{"compound": "Ti5B2Te", "space_group": "I4/mcm, #140", "method": "r2SCAN meta-GGA", "total magnetic moment per atom [μ_B/atom]": 0.1}
{"compound": "SrP", "space_group": "P-62m, #189", "method": "r2SCAN + SOC", "remark": "The undoped crystal's own electrons and holes change the coefficient by 10 μV/K or more up to 10¹⁹ per cm³ at 900 K, and the second set's often at heavier doping and lower temperature too. Those values hang on the gap, and on giving electrons and holes the same relaxation time. r2SCAN usually makes a gap too narrow. HSE06 gives these bands a gap of 1.12 eV", "intrinsic a-axis conductivity per unit relaxation time (σa/τ) at T = 600 K [×10¹⁸ per Ω m s]": 0.0017, "intrinsic a-axis conductivity per unit relaxation time (σa/τ) at T = 900 K [×10¹⁸ per Ω m s]": 0.034, "σcc/τ at zero doping and T = 600 K [×10¹⁸ per Ω m s]": 0.0086, "σcc/τ at zero doping and T = 900 K [×10¹⁸ per Ω m s]": 0.18}
{"compound": "KLiIn2Br8", "space_group": "I-4m2", "method": "r2SCAN + SOC", "magnitude of the valence-band spin splitting [meV]": 4, "linear-in-k valence-band spin-splitting parameter [eV Å]": 0.05, "spin splitting ΔCB [meV]": 0.00}
{"compound": "Ti3ZnAl", "space_group": "Cmcm, #63", "method": "r2SCAN meta-GGA", "Ti 3d PDOS at EF (states/eV/Ti atom)": 0.63, "Zn 3d PDOS at EF (states/eV/Zn atom)": 0.011, "Al 3p PDOS at EF (states/eV/Al atom)": 0.19}
{"compound": "LaPt2Sb2", "space_group": "P4/nmm, #129", "method": "r2SCAN meta-GGA", "asymmetry parameter of the electric field gradient at La": 0.00}
{"compound": "CsAgH2Cl4", "space_group": "I222, #23", "method": "r2SCAN+rVV10", "formation energy relative to the convex hull [meV atom⁻¹]": 46, "cohesion energy [eV atom⁻¹]": 2.79, "theoretical density [g/cm³]": 3.17}
{"compound": "VO2", "space_group": "P-1, #2", "method": "r2SCAN+U", "Curie temperature [K]": 107, "mean-field transition temperature TMF [K]": 161, "Curie–Weiss temperature [K]": 161, "magnon energy bandwidth [meV]": 149, "spin wave stiffness D [meV Å²]": 123, "micromagnetic exchange stiffness [pJ/m]": 1.5, "measured": "VO2 (phase not stated): Curie-Weiss temperature -629 K (metallic phase above 340 K, magnetic susceptibility)"}
{"compound": "Sc4InAl3", "space_group": "Pmma", "method": "r2SCAN meta-GGA", "electronic density of states at the Fermi level N(EF) [per eV per atom]": 0.45}
{"compound": "KCoNpS3", "space_group": "P21/m, #11", "method": "r2SCAN meta-GGA", "formation energy from the elements [eV atom⁻¹]": -1.5}
{"compound": "NiSn", "space_group": "Pbam, #55", "method": "r2SCAN meta-GGA", "wavelength of the dip in R(λ) [nm]": 390, "reflectance at the dip [%]": 40}
{"compound": "Fr2AuSbCl6", "space_group": "Fm-3m", "system": "121Sb Mössbauer spectrum", "method": "r2SCAN+rVV10", "Sb Mössbauer isomer shift with respect to InSb [mm/s]": -9.56, "quadrupolar coupling constant at the Sb nucleus [mm/s]": 0.00}
{"compound": "KFeCr2O7(O2)", "space_group": "P21/m, #11", "method": "HSE06 hybrid DFT", "max abs(m) in Fe atomic spheres [μB]": 3.96, "max abs(m) in O atomic spheres [μB]": 0.16}
{"compound": "Ca2Ge7O16", "space_group": "P-4b2", "method": "r2SCAN shifted to the HSE06 gap", "optical absorption edge at 1 μm⁻¹ (direct transitions only) [eV]": 5.20, "calculated onset–gap separation (E_onset − E_gap) [eV]": 0.15, "optical absorption edge at 10 μm⁻¹ (direct transitions only) [eV]": 6.29, "direct absorption coefficient at 589 nm [per μm]": 0.00, "ideal solar conversion efficiency of a 0.5 micron thick PV cell without phonon-assisted absorption [%]": 0.0}
{"compound": "ZrCuSi", "space_group": "I4/mmm, #139", "method": "r2SCAN meta-GGA", "rigidity modulus [GPa]": 98.8, "modulus of elasticity [GPa]": 243, "negative ratio of transverse to axial strain": 0.23, "theoretical density [g/cm³]": 6.49, "K [GPa]": 151, "universal elastic anisotropy (AU)": 0.23}
{"compound": "CaAg4Ga", "space_group": "F-43m, #216", "method": "r2SCAN meta-GGA", "unscreened Drude plasma energy [eV]": 5.35, "position of the lowest plasmon resonance [eV]": 9.23, "plasmonic quality factor −ε1/ε2 at 633 nm": 0.73, "absorptance averaged over the solar spectrum in the opaque limit [%]": 30, "fraction of daylight transmitted by a 10-nm-thick film [%]": 25, "mean ε2 over 800–2500 nm (interband only, no Drude term)": 30}
{"compound": "Tl3InU2Se6", "space_group": "C2/m", "method": "r2SCAN+rVV10", "principal component of the electric field gradient at the indium site [×10²¹ V/m²]": 4.04, "asymmetry parameter of the electric field gradient at In": 0.34, "absolute value of eQV_zz/h at the indium nucleus [MHz]": 75.5, "highest nuclear quadrupole resonance frequency of indium [MHz]": 12.5}